First-principles data

We ran PET-MAD corrected by r2SCAN, by thermodynamic integration on CsIn3O5 (Pnma) and found that its melting point is 1768 K, its heat of fusion by a potential corrected by DFT is 162.0 kJ/mol and its volume change on melting (DFT-corrected potential) is 16.2 %.